Calculated properties

Crystal	Space group	Theory	Permittivity at 633 nm (ε1)	Permittivity at 633 nm (ε2)
GeIrS3	P21/m	r2SCAN+rVV10	13	11
La4AgSnO	Cmcm	r2SCAN meta-GGA	-1.8	12